Simulation summary

crystal  symmetry  theory  result
Al2MgNi  P4/mmm  DFT (r2SCAN)  cell volume (4 atoms) 60.44 Å³; volume per atom 15.11 Å³
AlO6Y3  Cm  MACE-MPA-0+D3(BJ) (machine-learned potential)  cell volume (Z = 2) 285.1 Å³; volume per atom 14.25 Å³
NS2V6  C2/m  DFT (r2SCAN)  cell volume (18 atoms) 213.1 Å³
Ba2CrKO12Ru2SrTi  P21/m  DFT (r2SCAN)  cell volume (Z = 2) 517.6 Å³; volume per atom 12.94 Å³
CSnZr2 MAX phase  -  DFT (r2SCAN)  cell volume (8 atoms) 144.6 Å³
Al3B2P5  R3m  PET-MAD-S 1.6 (machine-learned potential)  cell volume (hexagonal axes) 508.9 Å³; number of atoms in the cell 30; volume per atom 16.96 Å³
CO  Fm-3m  DFT (LDA)  cell volume 58.28 Å³; number of formula units Z 4
O2TeY2  P-3m1  DFT (r2SCAN)  cell volume 95.05 Å³; number of formula units Z 1; volume per atom 19.01 Å³
RaSrMgMoO6  F-43m  DFT-PBEsol  cell volume (Z = 4) 518.4 Å³
B2W  Cmmm  DFT (r2SCAN)  cell volume (6 atoms) 52.48 Å³
CuFe4Rh15  P4/mmm  DFT (r2SCAN)  cell volume (Z = 1) 268.8 Å³; volume per atom 13.44 Å³
C4FeN6  P42/mnm  PET-OMat-S+D3(BJ) (machine-learned potential)  cell volume (22 atoms) 289.9 Å³
Nb3Pt2Ti3  R32  DFT (r2SCAN)  cell volume (hexagonal axes) 396.5 Å³; number of atoms in the cell 24; volume per atom 16.52 Å³
Al2GaHf  I4/mmm  r2SCAN-L  cell volume 135.4 Å³; number of atoms in the cell 8
KPZn  P-6m2  r2SCAN0+SOC  cell volume (Z = 1) 72.95 Å³
La2YLuO6  P-6m2  MS0  cell volume 201.7 Å³; number of atoms in the cell 10
AlIn3P2Sb2  R3m  SevenNet-l3i5+D3(BJ) (machine-learned potential)  cell volume (hexagonal axes) 681.8 Å³; number of formula units Z 3
Sr4Cu2Fe2O9  C2/m  r2SCAN+rVV10  cell volume (Z = 2) 442.0 Å³
In2ZnZr  I4/mmm  vdW-DF2  cell volume (8 atoms) 184.7 Å³
CdSnSe2  R-3m  DFT-PBE  cell volume (hexagonal axes, 12 atoms) 309.6 Å³; volume per atom 25.80 Å³
BiGaO2(CO3)  P21/c  r2SCAN+rVV10  cell volume (Z = 4) 359.0 Å³
Au3Sb  Pmmn  DFT-PBEsol  cell volume (Z = 2) 155.0 Å³
F4LiSc  R-3m  DFT-PBEsol  cell volume (hexagonal axes) 198.0 Å³; number of atoms in the cell 18
AgCl6K2W  Fm-3m  DFT-PBEsol  cell volume 1010 Å³; number of formula units Z 4
GaNiZr  P-62m  DFT (r2SCAN)  cell volume 139.9 Å³; number of formula units Z 3
ordered Rb0.25K0.75HgSbTe2.5Se0.5  Pm  DFT (r2SCAN)  cell volume 912.0 Å³; number of atoms in the cell 24
TlF  P4/nmm  r2SCAN+rVV10  cell volume 81.40 Å³; number of formula units Z 2
alpha-SiZr  Pnma  DFT-PBEsol  cell volume 138.5 Å³; number of atoms in the cell 8
SrCrSnAs2  R-3m  DFT (r2SCAN)  cell volume (hexagonal axes, 30 atoms) 768.3 Å³
BaCoRhSn2  P4/nmm  hybrid DFT (HSE06)  cell volume (10 atoms) 220.2 Å³
AsKMn4Se3  Pmc21  DFT (r2SCAN)  cell volume (Z = 2) 464.0 Å³
NaLaTi2O6  Cmmm  DFT-PBE  cell volume 237.4 Å³; number of atoms in the cell 20